{"compound": "AlAgGeSe4", "space_group": "I-4", "method": "r2SCAN+rVV10", "Pugh ratio (K/G)": 2.27, "speed of longitudinal sound waves [km s⁻¹]": 3.48, "transverse acoustic velocity [km s⁻¹]": 1.84, "mean acoustic wave velocity [km s⁻¹]": 2.05, "ΘD [K]": 208, "κL,min [W/mK]": 0.46}
{"compound": "HgBa2O2Cl2", "space_group": "C2/m", "method": "HSE06", "calculated minimum direct band gap [eV]": 5.53}
{"compound": "WSeS", "space_group": "P-6m2", "method": "r2SCAN+rVV10 with HSE06 band edges", "remark": "only lower bounds", "p-type pinning level above the valence band edge [eV]": -1.76, "depth of the n-type pinning level below EC [eV]": -1.43}
{"compound": "BaHfP2O8", "space_group": "P-3m1", "method": "r2SCAN", "NN P–O separation [Å]": 1.50, "NN Hf–O separation [Å]": 2.05, "NN Ba–O separation [Å]": 2.95}
{"compound": "Hf(CN2)F2", "space_group": "P4/mmm", "method": "r2SCANh", "static εr": 16.5}
{"compound": "corundum-type Ta2Mg4O9", "method": "HSE06+BSE", "lowest direct exciton binding energy [eV]": 1.055, "optical gap (lowest bright exciton) [eV]": 5.115, "real part of the complex refractive index at 589 nm with excitonic effects": 1.998}
{"compound": "In4SiGeS2Te4", "space_group": "Amm2", "method": "HSE06", "electronic density of states near the Fermi level (within about 0.4 eV) [states/eV per atom]": 0.328}
{"compound": "YScAu2Ga2", "space_group": "P-3m1", "method": "r2SCAN", "bulk resistivity times mean free path along the axis where the product is largest [×10⁻¹⁶ Ω m²]": 19.1}
{"compound": "L12 AgPt3", "space_group": "Pm-3m", "method": "HSE06", "electronic density of states near the Fermi level (within about 0.4 eV) [states/eV per atom]": 0.613}
{"compound": "Na2MnCl4", "space_group": "Pbam", "method": "r2SCAN+U and HSE06", "static εr": 7.5}
{"compound": "In2PbS4", "space_group": "Pnma", "method": "r2SCAN shifted to the HSE06 gap", "calculated optical absorption onset relative to Eg [eV]": 0.38, "threshold energy for direct absorption of 10 per micrometer [eV]": 2.73, "α at 589 nm (direct transitions only) [per μm]": 0.00, "ideal PCE at 0.5 μm absorber thickness (direct transitions only) [%]": 10.3}
{"compound": "Ga2Pd2HfMg", "space_group": "P-3m1", "method": "r2SCAN", "remark": "metallic, and in good metals electrons carry most of the heat", "Pugh ratio (K/G)": 2.41, "speed of longitudinal sound waves [km s⁻¹]": 4.17, "transverse acoustic velocity [km s⁻¹]": 2.15, "mean acoustic wave velocity [km s⁻¹]": 2.41, "ΘD [K]": 281, "κL,min [W/mK]": 0.72}
{"compound": "RuY2O6", "space_group": "P2_1/c", "method": "r2SCAN", "elastic stiffness constant C11 [GPa]": 166, "elastic stiffness constant C12 [GPa]": 90.5, "elastic stiffness constant C13 [GPa]": 33.0, "elastic stiffness constant C22 [GPa]": 207, "elastic stiffness constant C23 [GPa]": 92.6, "elastic stiffness constant C33 [GPa]": 97.8}
{"compound": "Cr0.119Mo0.881Si2", "space_group": "P6_222", "system": "random substitutional alloy", "method": "HSE06", "calculated band gap Eg [eV]": 0.68}
{"compound": "L10 CuNi (1 0 0) surface", "space_group": "P4/mmm", "system": "a half-occupied layer of Ni termination above Cu", "method": "r2SCAN", "E_vac − EF [eV]": 4.50}
{"compound": "Ga2MgBa2P4", "space_group": "C2/m", "method": "r2SCAN shifted to the HSE06 gap", "calculated optical absorption onset relative to Eg [eV]": 0.45, "threshold energy for direct absorption of 10 per micrometer [eV]": 2.34, "α at 589 nm (direct transitions only) [per μm]": 4.2, "ideal PCE at 0.5 μm absorber thickness (direct transitions only) [%]": 18.0}
{"compound": "Pt2CdMgO6", "space_group": "R3", "method": "r2SCAN", "calculated density [g/cm3]": 9.261, "average nearest-neighbor distance ⟨dNN⟩ [Å]": 2.043, "lattice constant a [Å]": 5.357, "lattice parameter c [Å]": 13.48, "average of the 6 shortest interatomic distances from the Cd site [Å]": 2.301}
{"compound": "Sn3Pt2S10", "space_group": "C2/m", "system": "sheet, 2 layers", "method": "SevenNet-0+D3(BJ) (machine-learned potential)", "cleavage energy [J/m2]": 0.34}
{"compound": "NbNi2Zn", "space_group": "Pmmn", "method": "r2SCAN", "mean atomic volume [Å³/atom]": 12.9}
{"compound": "Ni on AlGaN2(000-1)", "method": "r2SCAN with HSE06 band edges", "remark": "this method failed its lab check", "n-SBH [eV]": 2.25, "p-SBH [eV]": 1.93}
{"compound": "Si", "system": "O at a substitutional site, Δμ at the growth limit of lowest defect ΔHf", "method": "r2SCAN with HSE06 band edges", "remark": "further charges may be stable", "energy of formation for net charge -1 with the electron chemical potential at the VBM [eV]": 4.82, "energy of formation for net charge -2 with the electron chemical potential at the VBM [eV]": 6.12}
{"compound": "Fe8VHf3", "space_group": "R3m", "method": "r2SCAN", "bulk modulus [GPa]": 151}
{"compound": "Hf3Pd4", "space_group": "R-3", "method": "r2SCAN", "calculated density [g/cm3]": 12.95, "energy relative to the most stable decomposition products [meV/atom]": 16, "atomization energy per atom [eV/atom]": 5.80, "density of states at the Fermi level [per eV per atom]": 0.54}
{"compound": "SrZnOS", "space_group": "Cmc21", "system": "at 300 K", "method": "r2SCAN", "lattice thermal conductivity along the a axis [W/mK]": 5.5, "b-direction phonon thermal conductivity kph [W/mK]": 4.2, "c-axis phonon thermal conductivity kph [W/mK]": 6.1}